Calculated properties

compound	space group	system	functional	remark	result
amorphous La2O3	-	Nb on La's site, mean over sites	HSE06 hybrid DFT	this method failed its lab check; a learned potential made the glass	effective correlation energy U_eff at q = +1 0.18 eV; effective correlation energy U_eff at q = 0 0.26 eV
Ti$_3$Ni$_5$P$_4$	Pm	-	r2SCAN meta-GGA	-	reflectance at a wavelength of 450 nm 46 %; reflectance at a wavelength of 550 nm 50 %; reflectance at a wavelength of 633 nm 49 %; reflectance at a wavelength of 650 nm 49 %
L12 TiAl$_3$	-	(001) biaxial strain, ε = +1.5%	DFT-LDA	-	density of states within about 0.2 eV of the Fermi energy 0.609 states/eV per atom; ⟨v$_F$⟩ 5.091 10⁵ m/s
Ca$_2$Au$_3$Zn$_4$Al	P$\bar{4}$m2	-	r2SCAN meta-GGA	-	minimum Au–Zn interatomic distance 2.53 Å; minimum Zn–Al interatomic distance 2.61 Å; minimum Ca–Zn interatomic distance 3.18 Å